DFT results

rhombohedral ZrGeO4 (R-3m) by optB86b-vdW => unit-cell volume (hexagonal axes, Z = 3) 183.6 Å³, volume per atom 10.20 Å³
rhombohedral K2PdBr3F3 (R3m) by r2SCAN+rVV10 => conventional cell volume (hexagonal axes, Z = 3) 655.0 Å³